According to GLLB-SC, c-boron nitride (+2% equibiaxial strain in (111), other strain components zero) has a directionally averaged hole effective mass (harmonic mean) of 0.550 m₀.

At the r2SCAN+rVV10 level, OsOF3 [P42/mnm] shows a crystallographic density D_x of 6.99 g cm⁻³, an energy relative to the most stable decomposition products of 69 meV per atom and a cohesive energy of the solid of 4.53 eV/atom.

According to r2SCAN, cubic Zn3Al [Pm-3m] has an energy relative to the most stable decomposition products of 39 meV per atom and a density of states at the Fermi level of 0.28 per eV per atom.

According to PBEsol, quasi-harmonic to first order, tetragonal CuGaGe2P4 [I-4] has an average linear thermal expansion coefficient at 300 K (PBEsol) of 5.9 ppm/K, a linear thermal expansivity α averaged from 300 K to 1000 K using the PBEsol functional of 6.8 ppm/K, a thermodynamic Gruneisen parameter γ_th from PBEsol at T = 300 K of 0.82 and a PBEsol thermal pressure coefficient at 300 K of 1.54 MPa/K.

According to PBEsol on HSE06 bands+SOC, rhombohedral AlBN2 [R3m] (under biaxial strain of -2% in the (11-20) plane) has a direction-averaged μ_e at 300 K of 256.9 cm2/V·s, an electron mobility at 300 K averaged over directions in the strained plane of 263.0 cm2/V·s, an electron mobility perpendicular to the strained plane at 300 K of 244.7 cm2/V·s, an isotropically averaged hole mobility (T = 300 K) of 37.27 cm2/V·s, an average hole drift mobility in the plane of strain at 300 K of 42.62 cm2/V·s and a hole drift mobility perpendicular to the plane of strain (T = 300 K) of 26.57 cm2/V·s.

At the PBEsol level, TaWC [P3m1] shows a K_0 of 301 GPa.

At the Boltzmann equation in r2SCAN+rVV10 level, monoclinic K2Ge2Se5 [C2/c] (temperature: 300) shows a mode-averaged phonon linewidth normalized by frequency at 300 K in r2SCAN with van der Waals corrections of 8.1 %.

According to r2SCAN+rVV10, MgBrF [Cm] has a theoretical band-gap energy of 3.5 eV.

According to HSE06+D3, trigonal WTeSe [P-3m1] has a theoretical band-gap energy of 0.8 eV.

According to r2SCAN, Hf2FeH2 [I4/mmm] has a net magnetization of 0.0 Bohr magnetons per atom.

At the PBEsol level, rhombohedral ordered Sc0.5In0.5N [R-3m] (+2.4% equibiaxial strain in (10-10), other strain components zero) shows an energy difference ΔE with respect to the unstrained lattice of 18.68 meV per atom and an avg. in-plane stress (+ = tension) of 10.04 GPa.

According to PBE, orthorhombic YNiSn [Pnma] has a crystallographic density D_x of 7.17 g cm⁻³, an energy relative to the most stable decomposition products of -82 meV per atom, a cohesive energy of the solid of 4.73 eV/atom and a density of states at the Fermi level of 0.58 per eV per atom.

At the Boltzmann equation in PET-MAD, on a structure that the potential relaxed and DFT didn't level, hexagonal KBa4Bi3 [P6_322] (temperature: 300) shows an average lattice thermal conductivity at 300 K from the Boltzmann transport equation with a machine-learned potential of 0.58 W/m·K, a MLIP-BTE lattice thermal conductivity κ_L in the best-conducting direction at 300 K of 0.72 W/m·K, a smallest principal value of the MLIP-based BTE lattice thermal conductivity tensor at 300 K of 0.52 W/m·K, a lattice thermal conductivity anisotropy ratio κ_max/κ_min at 300 K (BTE, machine-learned potential) of 1.38, a κ_L,avg (300 K, isotopically pure, BTE, MLIP) of 0.59 W/m·K and a mean relative phonon linewidth at 300 K (BTE, machine-learning potential) of 2.7 %.

At the r2SCAN level, tetragonal ferrous niobate (FeNb2O6) [P4_2/mnm] shows a crystallographic density D_x of 5.41 g cm⁻³ and a cohesive energy of the solid of 6.41 eV/atom.

At the r2SCAN level, hexagonal Hf2Ti3S2 [P6_3/mmc] shows a volume of 18 A^3/atom.

At the r2SCAN+U level, monoclinic Mn2ThSiF4 [Cm] shows a crystallographic density D_x of 5.46 g cm⁻³ and an energy relative to the most stable decomposition products of 456 meV per atom.

According to r2SCAN, B2 CeAl has a crystallographic density D_x of 5.38 g cm⁻³ and a density of states at the Fermi level of 0.20 per eV per atom. In the lab, CeAl (rhombic, Cmcm) shows a density of 5.411 g/cm³ (X-ray density).

According to PET-OMat-S (machine-learned potential), MgY2NiCu [Cmmm] has a Hill-averaged shear modulus G_H of 25.57 GPa, a Young's modulus (Voigt–Reuss–Hill average) of 67.57 GPa, a maximum phonon frequency at Γ (simulation cell) of 216.4 1/cm, a Poisson's ratio (Hill) of 0.321, a longitudinal wave velocity of the polycrystalline aggregate of 4.348 km s⁻¹ and a polycrystalline shear wave velocity of 2.232 km s⁻¹.

At the GLLB-SC level, tetragonal Cs2HgO2 [I4/mmm] shows a directionally averaged hole effective mass (harmonic mean) of 1.715 m₀.

According to r2SCAN+rVV10, orthorhombic Na2ZnSiS4 [Pmn2_1] has a crystallographic density D_x of 2.49 g cm⁻³ and a cohesive energy of the solid of 3.71 eV/atom.

At the r2SCAN+rVV10 level, KInWO4 [C2/m] shows a theoretical band-gap energy of 3.1 eV.

At the r2SCAN level, rhombohedral Co4Be3 [R-3] shows a formation enthalpy of -0.1 eV/atom.

At the r2SCAN+rVV10 with independent particles and r2SCAN+rVV10's gap level, rhombohedral Tl2BaS2 [R-3m] shows a high-frequency dielectric constant ε_∞ in the independent-particle approximation of 7.51 and a variation of the optical absorption onset with polarisation of 0.40 eV.

At the r2SCAN level, Na2RuTaO6 [P21/c] shows a crystallographic density D_x of 6.29 g cm⁻³.